{"formula": "CsCrTe2", "sg": "No. 166", "xc": "r²SCAN", "formation energy [eV atom⁻¹]": -0.79}
{"formula": "yttrium metaborate", "sg": "No. 15", "xc": "r2SCAN+rVV10, harmonic", "r2SCAN-calculated lowest optical vibrational frequency at Γ (minus sign for imaginary modes) [cm^-1]": 110, "highest q = 0 phonon frequency from the analytic part of the r2SCAN dynamical matrix [cm^-1]": 1458, "r2SCAN frequency of the softest cell-doubling mode (imaginary shown as negative) [cm^-1]": -39, "most negative vibrational frequency with the r2SCAN meta-GGA (0 if all frequencies are real) [cm^-1]": -39, "maximum phonon energy ħω_max (r²SCAN) [cm^-1]": 1589}
{"formula": "ordered Mg0.5Zn0.5Se", "sg": "No. 160", "xc": "LDA", "formation energy [eV atom⁻¹]": -0.90}
{"formula": "LiCrP2Se6", "sg": "No. 5", "xc": "r2SCAN+rVV10", "mass per unit volume [g/cm³]": 4.34, "energy relative to the most stable decomposition products [meV/atom]": -52, "cohesive energy per atom [eV atom⁻¹]": 3.44}
{"formula": "MnBe2", "sg": "No. 227", "xc": "GGA-PBE", "atomic volume [Å3/atom]": 8.6}
{"formula": "NaScBe4P4", "sg": "No. 164", "xc": "r²SCAN", "atomic volume [Å3/atom]": 15.2}
{"formula": "NaGeP", "sg": "No. 186", "xc": "r²SCAN", "total magnetic moment per atom [μB/atom]": 0.00}
{"formula": "hexagonal Laves phase LuRe2", "xc": "r²SCAN", "mass per unit volume [g/cm³]": 16.92, "energy relative to the most stable decomposition products [meV/atom]": -201, "cohesive energy per atom [eV atom⁻¹]": 6.82, "density of states at the Fermi energy [per eV per atom]": 0.68}